## KCuP$_{2}$S$_{6}$ in #1
HSE06 results
theoretical least direct gap: 2.89 eV

## KZrAsS in #160
HSE06 results
theoretical least direct gap: 1.66 eV
density: 3.99 g/cm³